formula & space group & system & theory & surface IP [eV] \\
\hline
FrLi2As & Pmmn & (010) face, 17.6 Å thick & r2SCAN & 2.6 \\
AgCd2AlO4 & I-42m & (001) face, outermost layer half a plane of Cd, subsurface 2 O, from the bulk band edges & r2SCAN & 5.0 \\
BeAs2 & C2/c & (11-1) surface, ending in Be3As3 over 4 As, from the bulk band edges & HSE06 & 5.1 \\
BiCuOSe & P4/nmm & (102) face & r2SCAN & 4.0 \\